Computed values

With r2SCAN+rVV10, we obtain for Rb₆O₂Se (space group P31m, No. 157) (at 300 K) a median mean free path of heat-carrying phonons of 15 nm, a median speed of heat-carrying phonons of 1.4 km s⁻¹ and a median lifetime of the phonons responsible for heat conduction of 8.4 ps.
With r2SCAN+U, we obtain for FeCuAgF₆ (space group C2/c, No. 15) (at 300 K) a median mean free path of heat-carrying phonons of 4.2 nm, a median speed of heat-carrying phonons of 1.5 km s⁻¹ and a median lifetime of the phonons responsible for heat conduction of 2.8 ps.
With r2SCAN, we obtain for AgSbO₃ (silver antimonate) (space group C2/m, No. 12) (at 600 K) a median mean free path of heat-carrying phonons of 2.9 nm, a median speed of heat-carrying phonons of 2.3 km s⁻¹ and a median lifetime of the phonons responsible for heat conduction of 1.4 ps.
Calculations on ScTeO₃F (space group Pnna, No. 52) (at 300 K) with r2SCAN yield a median mean free path of heat-carrying phonons of 7.1 nm, a median speed of heat-carrying phonons of 2.2 km s⁻¹ and a median lifetime of the phonons responsible for heat conduction of 3.3 ps.
Calculations on CrMn₂SbO₆ (space group P2₁/c, No. 14) (at 600 K) with r2SCAN+U yield a median mean free path of heat-carrying phonons of 15 nm, a median speed of heat-carrying phonons of 3.5 km s⁻¹ and a median lifetime of the phonons responsible for heat conduction of 3.6 ps.
With r2SCAN, we obtain for Ba3MgSi2O8 (space group P-3) (at 300 K) a median mean free path of heat-carrying phonons of 1.3 nm, a median speed of heat-carrying phonons of 1.8 km s⁻¹ and a median lifetime of the phonons responsible for heat conduction of 0.97 ps.
Calculations on Ca₂SF₂ (space group P3̄m1, No. 164) (at 600 K) with r2SCAN yield a median mean free path of heat-carrying phonons of 5.7 nm, a median speed of heat-carrying phonons of 3.5 km s⁻¹ and a median lifetime of the phonons responsible for heat conduction of 1.6 ps.
Calculations on Bi₂Ca₄O₉ (space group P3̄c1, No. 165) (at 600 K) with r2SCAN yield a median mean free path of heat-carrying phonons of 29 nm, a median speed of heat-carrying phonons of 2.8 km s⁻¹ and a median lifetime of the phonons responsible for heat conduction of 11 ps.
With r2SCAN, we obtain for tetragonal zirconium tetrafluoride (at 600 K) a median mean free path of heat-carrying phonons of 9.9 nm, a median speed of heat-carrying phonons of 3.8 km s⁻¹ and a median lifetime of the phonons responsible for heat conduction of 2.2 ps.
With r2SCAN+U, we obtain for Mn₃ZnO₇ (space group R3̄, No. 148) (at 600 K) a median mean free path of heat-carrying phonons of 67 nm, a median speed of heat-carrying phonons of 4.0 km s⁻¹ and a median lifetime of the phonons responsible for heat conduction of 13 ps.
Calculations on Pt2Te3 (space group R-3m) (at 600 K) with r2SCAN+rVV10 yield a median mean free path of heat-carrying phonons of 22 nm, a median speed of heat-carrying phonons of 1.6 km s⁻¹ and a median lifetime of the phonons responsible for heat conduction of 11 ps.
Calculations on YN (space group P63/mmc) (at 600 K) with r2SCAN yield a median mean free path of heat-carrying phonons of 57 nm, a median speed of heat-carrying phonons of 3.8 km s⁻¹ and a median lifetime of the phonons responsible for heat conduction of 13 ps.